Computed values

PBE predicts that Zn4CuO5 (Imm2, #44) (remark: doubtful: the run may have ended in a false, metastable or unconverged electronic or spin state) has a unit cell volume (Z = 2) of 243.2 Å³.
r²SCAN predicts that GaYSi2 (P4/mmm, #123) has a unit cell volume of 73.26 Å³ and a number of atoms in the cell of 4.
optB86b-vdW gives ReNaO4 (I-4, #82) a unit cell volume (Z = 2) of 397.6 Å³.
MS2 predicts that zinc-blende AlAs (F-43m) has a unit cell volume of 183.7 Å³ and a number of atoms in the cell of 8.
r²SCAN predicts that MnFePd4Ga2 (P4/mmm) has a unit cell volume of 115.1 Å³ and a number of formula units Z of 1.
r²SCAN gives Hf3GaN5 (I-4m2, #119) a unit cell volume (18 atoms) of 223.9 Å³ and a volume per atom of 12.44 Å³.
HSE06 predicts that Al5N3PAs (Imm2) has a unit cell volume (20 atoms) of 280.2 Å³.
LDA predicts that Al2GaIn3As6 (Pmm2, #25) has a unit cell volume (12 atoms) of 296.0 Å³.